Computed values

Calculations on KCo2P2 (I4/mmm) with HSE06 yield a cell volume of 172.7 Å³ and a number of atoms in the cell of 10.
Calculations on YIn$_2$Sc$_3$N$_6$ (Amm2, #38) with PBEsol yield a cell volume of 293.0 Å³ and a number of atoms in the cell of 24.
Calculations on Pt$_3$Mo (P4/mmm, #123) with PBEsol yield a cell volume (4 atoms) of 59.76 Å³.
Calculations on Zn$_2$TiSi (P4/mmm, #123) with HSE06 yield a cell volume of 56.82 Å³ and a number of atoms in the cell of 4.
With PBEsol, we obtain for CdPt$_2$Sc (Fm$\bar{3}$m, #225) a cell volume of 271.7 Å³ and a number of formula units Z of 4.
Calculations on SnAg$_2$TeSe$_2$ (Cmc2$_1$, #36) with r2SCAN+rVV10 yield a cell volume of 699.8 Å³ and a number of atoms in the cell of 24.
Calculations on Ni3Pd3Ge2As (P-62m) with LDA yield a cell volume (Z = 1) of 115.6 Å³ and a volume per atom of 12.84 Å³.
Calculations on FeAgTl$_2$F$_6$ (R$\bar{3}$, #148) with r2SCAN+U yield a cell volume (hexagonal axes) of 484.2 Å³ and a number of formula units Z of 3.
With HSE06, we obtain for RuAu5 (Cmmm) (remark: doubtful: the cell isn't fully relaxed) a cell volume of 207.5 Å³ and a number of formula units Z of 2.
Calculations on In$_4$Ag$_4$Mg$_5$ (I4/m, #87) with r2SCAN yield a cell volume (26 atoms) of 554.6 Å³ and a volume per atom of 21.33 Å³.
Calculations on Ti$_5$Al$_2$Si$_2$N$_{10}$ (P$\bar{3}$m1, #164) with r2SCAN yield a cell volume (Z = 1) of 190.4 Å³.
With LDA, we obtain for Sn$_2$Ru$_2$LaCa (P4mm, #99) a cell volume of 138.7 Å³, a number of formula units Z of 1 and a volume per atom of 23.12 Å³.
With PET-OMat-S (machine-learned potential), we obtain for Al$_3$InP$_2$As$_2$ (I2$_1$2$_1$2$_1$, #24) a cell volume of 749.3 Å³ and a number of formula units Z of 4.
Calculations on Mn4Ni4SnAs3 (I-42m) with r2SCAN yield a cell volume of 365.3 Å³ and a number of formula units Z of 2.
With r2SCAN+D3(BJ), we obtain for Mo$_2$WS$_5$Te (P3m1, #156) a cell volume of 170.4 Å³ and a number of formula units Z of 1.
With PBE+U, we obtain for KAgCrO3 (Cmcm) a cell volume (24 atoms) of 369.4 Å³.
With r2SCAN+rVV10, we obtain for RbCsTe$_5$ (Cm, #8) a cell volume (14 atoms) of 565.2 Å³.
Calculations on MnKCl$_3$ (Pnma, #62) with r2SCAN+U yield a cell volume of 493.0 Å³, a number of formula units Z of 4 and a volume per atom of 24.65 Å³.
Calculations on ScBN$_2$ (P3m1, #156) with PET-MAD-S 1.6 (machine-learned potential) yield a cell volume of 41.28 Å³ and a number of atoms in the cell of 4.
With PBE, we obtain for TaNbO5 (I4mm) a cell volume of 267.7 Å³ and a number of formula units Z of 2.
Calculations on AuC$_2$N$_3$ (Cmcm, #63) with PBEsol yield a cell volume (Z = 4) of 342.3 Å³ and a volume per atom of 14.26 Å³.
With HSE06+D3(BJ), we obtain for ZrAuCl6 (P-1) a cell volume of 196.7 Å³ and a number of atoms in the cell of 8.
Calculations on NiPdPtFe (I$\bar{4}$m2, #119) with PBEsol yield a cell volume (8 atoms) of 104.0 Å³.
Calculations on V (Pm$\bar{3}$n, #223) with HSE06 yield a cell volume of 106.1 Å³ and a number of atoms in the cell of 8.
Calculations on Pb$_3$CdRh$_2$ (Fmmm, #69) with mBEEF yield a cell volume of 553.6 Å³, a number of formula units Z of 4 and a volume per atom of 23.07 Å³.
Calculations on In$_8$Ir$_2$CaSr (Pmm2, #25) with PBEsol yield a cell volume (12 atoms) of 277.8 Å³ and a volume per atom of 23.15 Å³.
Calculations on Ni$_3$Mg$_2$O$_8$ (C2/m, #12) with HSEsol yield a cell volume (Z = 2) of 242.6 Å³.
With r2SCAN, we obtain for NbHf$_4$C$_4$N (Imm2, #44) a cell volume (20 atoms) of 241.2 Å³.
Calculations on VTa$_4$CaO$_{12}$ (P1, #1) with r2SCAN+U yield a cell volume (Z = 1) of 228.6 Å³.
With HSE06, we obtain for Al2Mo3O12 (P21/c) a cell volume of 2089 Å³, a number of formula units Z of 8 and a volume per atom of 15.36 Å³.
Calculations on CrMoN2 (Pnnm) with SevenNet-l3i5 (machine-learned potential) (remark: doubtful: the cells may differ in a second way, such as a distortion that only some of them made, so their differences needn't come from the stated change) yield a cell volume of 73.30 Å³ and a number of atoms in the cell of 8.
With MACE-MPA-0 (machine-learned potential), we obtain for C15 ZrV2 (Fd-3m) a cell volume (24 atoms) of 398.0 Å³ and a volume per atom of 16.58 Å³.